Simulation summary

compound, symmetry, case, functional, remark, result
tetragonal Cs2SnBr5Cl, I4mm, -, r2SCAN+rVV10, -, hole mass (in the ab plane) 0.96 m_e
orthorhombic MgTiZnIn, Pmmm, -, DFT (r2SCAN), -, net moment 0.00 μB/atom
bcc Ta (110)/TiO2 (101) [I41/amd] Schottky contact, -, -, r2SCAN+rVV10 with HSE06 band edges, this method failed a lab check: a barrier's change between two metals on one substrate, electron barrier 0.14 eV; hole barrier 3.45 eV
orthorhombic CsTlPuO4, Imma, -, r2SCAN+U, -, nearest neighbours (Pu–O) 1.87 Å; nearest neighbours (Tl–O) 2.78 Å; nearest neighbours (Cs–O) 2.91 Å
tetragonal Ba3FeMoTcO9, P4mm, -, DFT (r2SCAN), -, volume 13.2 Å³/atom
cubic La6In2CO, Fm-3m, -, DFT (r2SCAN), -, "electrons per atom (filled shells, In 5p) 2.3; band centre from the Fermi level (filled shells, In 5p) -1.09 eV; electrons per atom (filled shells, C 2p) 3.0; band centre from the Fermi level (filled shells, C 2p) -1.83 eV; electrons per atom (filled shells, O 2p) 4.8; band centre from the Fermi level (filled shells, O 2p) -4.99 eV"
monoclinic Sr8PtSi2O14, C2, -, DFT (r2SCAN), -, net moment 0.00 μB/atom
"a-SiO2/largely crystalline HfO2 with a mixed TiO_x–CeO_x layer (75% Ti, 25% Ce)", -, -, DFT (r2SCAN), a learned potential made the glass, threshold shift -0.278 V; added thickness 2.572 Å; energy per cation from its crystalline oxide 0.247 eV
hexagonal NdGa2 (0001)/rhombohedral Al2O3 (0001) interface, -, -, r2SCAN+rVV10, -, shortest distance across 2.67 Å; interface dipole 1.45 eV
cubic Ag2RuBr6, Fm-3m, -, DFT (r2SCAN), not the ground state, energy of formation -0.31 eV/atom
cubic VFeSb, -, -, DFT (r2SCAN), -, mean Bader charge (V) 1.00 e; mean Bader charge (Fe) -0.51 e; mean Bader charge (Sb) -0.48 e
monoclinic KCoScBr6, C2, -, r2SCAN+U+rVV10, -, distance to the next valence band of its spin 0.01 eV
tetragonal Zn3SSe2, I-4m2, "substitutional As impurity at the Se site (As_Se), 1 in every 10 substituted", r2SCAN50, -, computed gap between filled and empty levels 3.012 eV; net spin moment of the cell 1 μB; largest spin moment on one atom 0.327 μB
tetragonal MgCo4Zn8, I4/mmm, -, DFT (r2SCAN), -, mean Bader charge (Mg) 1.62 e; mean Bader charge (Co) -0.31 e; mean Bader charge (Zn) -0.05 e
orthorhombic Pd4InGe, Pnma, -, DFT (r2SCAN), -, plasma frequency 4.95 eV; rms Fermi velocity 6.57 ×10⁵ m/s; resistivity times mean free path 14.0 ×10⁻¹⁶ Ω m²; lowest plasma frequency 4.49 eV; highest plasma frequency 5.49 eV; resistivity times mean free path along best axis 10.9 ×10⁻¹⁶ Ω m²
orthorhombic Nb5Ag, Cmmm, fixed Nb5Cu cell, DFT-PBEsol, -, density of states within about 0.2 eV of the Fermi level 0.919 states/eV per atom
orthorhombic Sc3Ni3Zn, Cmcm, -, DFT (r2SCAN), -, mean Bader basin volume (Sc) 11.7 Å³; mean Bader basin volume (Ni) 19.8 Å³; mean Bader basin volume (Zn) 17.1 Å³
SrYCuTe3, Cmcm, -, r2SCAN+rVV10, -, shear modulus 12.7 GPa; Young's modulus 34.8 GPa; Poisson ratio 0.37; density 5.87 g/cm³; hydrostatic bulk modulus 43.3 GPa; universal anisotropy index 44
SrAl2SnS6, C2/c, -, r2SCAN+rVV10, -, bulk modulus 56 GPa
triclinic Y4Zr3O12, P-1, "Zr-on-Y antisite defect (Zr_Y), Wyckoff position 2i (0.39, 0.7, 0.87), at the chemical potential limit that most favours the defect", r2SCAN with HSE06 band edges, further charges may be stable, formation energy with Fermi level at valence band top (charge +1) -4.23 eV; formation energy with Fermi level at valence band top (charge 0) 0.79 eV; formation energy with Fermi level at valence band top (charge -1) 6.04 eV; formation energy with Fermi level at valence band top (charge -2) 11.29 eV; formation energy with Fermi level at valence band top (charge -3) 16.61 eV
trigonal Tl2SnAs2O6, P-3m1, -, DFT (r2SCAN), -, r2SCAN gap without the coupling 2.79 eV
KMnVBr6, C2/c, -, r2SCAN+U+rVV10, -, net moment 0.78 μB/atom
NiMnI4, R-3m, -, r2SCAN+U+rVV10, -, site moments (Ni) -1.53 μB; site moments (Mn) 4.61 μB
RaCaSe2, R-3m, -, DFT (r2SCAN), -, lowest optical phonon at the zone centre (negative if imaginary) 80.62 cm⁻¹